Computed values

## cubic NiZrF6 in Fm-3m, +1.5% biaxial strain in the (001) plane, other dimensions held
PBEsol results
remark: without LO-TO splitting
ω_max(Γ): 632 1/cm